DFT results

- WS2 (P-6m2), p-type carriers: r²SCAN + spin-orbit coupling (remark: The undoped crystal's own electrons and holes change the coefficient by 10 μV/K or more up to 10¹⁸ per cm³ at 900 K, and the second set's often at heavier doping and lower temperature too. Those values hang on the gap, and on giving electrons and holes the same relaxation time. r2SCAN usually makes a gap too narrow. HSE06 gives these bands a gap of 1.59 eV) S at carrier concentration 1e+18 cm⁻³ and T = 900 K 576 μV/K, S at carrier concentration 1e+19 cm⁻³ and T = 900 K 398 μV/K, S at carrier concentration 1e+20 cm⁻³ and T = 900 K 213 μV/K, S at carrier concentration 1e+21 cm⁻³ and T = 900 K 93 μV/K
- BaAgBiTe3 (P21/m), electrons: HSE06 + spin-orbit coupling S at carrier concentration 1e+18 cm⁻³ and T = 900 K -226 μV/K, S at carrier concentration 1e+19 cm⁻³ and T = 900 K -288 μV/K, S at carrier concentration 1e+20 cm⁻³ and T = 900 K -150 μV/K, S at carrier concentration 1e+21 cm⁻³ and T = 900 K -28 μV/K
- PbFCl-type NdOCl, electron transport: r²SCAN + spin-orbit coupling S at carrier concentration 1e+18 cm⁻³ and T = 900 K -563 μV/K, S at carrier concentration 1e+19 cm⁻³ and T = 900 K -367 μV/K, S at carrier concentration 1e+20 cm⁻³ and T = 900 K -187 μV/K, S at carrier concentration 1e+21 cm⁻³ and T = 900 K -113 μV/K
- Rb2LiAsO4 (Cmc21), electron transport: r²SCAN + spin-orbit coupling S at carrier concentration 1e+18 cm⁻³ and T = 900 K -539 μV/K, S at carrier concentration 1e+19 cm⁻³ and T = 900 K -342 μV/K, S at carrier concentration 1e+20 cm⁻³ and T = 900 K -160 μV/K
- TiGeTe4 (Cmc21), electron transport: r²SCAN + spin-orbit coupling (remark: The undoped crystal's own electrons and holes change the coefficient by 10 μV/K or more up to 10¹⁸ per cm³ at 300 K, up to 10¹⁹ at 600 K and up to 10²⁰ at 900 K, and the second set's often at heavier doping and lower temperature too. Those values, of which some even have their sign reversed, hang on the gap, and on giving electrons and holes the same relaxation time. r2SCAN usually makes a gap too narrow) S at carrier concentration 1e+18 cm⁻³ and T = 900 K 47 μV/K, S at carrier concentration 1e+19 cm⁻³ and T = 900 K 13 μV/K, S at carrier concentration 1e+20 cm⁻³ and T = 900 K -181 μV/K, S at carrier concentration 1e+21 cm⁻³ and T = 900 K -106 μV/K
- SrGeOSe2 (P212121), electrons: r²SCAN + spin-orbit coupling S at carrier concentration 1e+18 cm⁻³ and T = 900 K -550 μV/K, S at carrier concentration 1e+19 cm⁻³ and T = 900 K -355 μV/K, S at carrier concentration 1e+20 cm⁻³ and T = 900 K -186 μV/K, S at carrier concentration 1e+21 cm⁻³ and T = 900 K -100 μV/K
- BaLa2MgO5 (Immm), electron transport: HSE06 + spin-orbit coupling S at carrier concentration 1e+18 cm⁻³ and T = 900 K -656 μV/K, S at carrier concentration 1e+19 cm⁻³ and T = 900 K -458 μV/K, S at carrier concentration 1e+20 cm⁻³ and T = 900 K -266 μV/K, S at carrier concentration 1e+21 cm⁻³ and T = 900 K -107 μV/K
- TiGeO3 (I4/m), electron transport: HSE06 + spin-orbit coupling S at carrier concentration 1e+18 cm⁻³ and T = 900 K -647 μV/K, S at carrier concentration 1e+19 cm⁻³ and T = 900 K -449 μV/K, S at carrier concentration 1e+20 cm⁻³ and T = 900 K -254 μV/K, S at carrier concentration 1e+21 cm⁻³ and T = 900 K -72 μV/K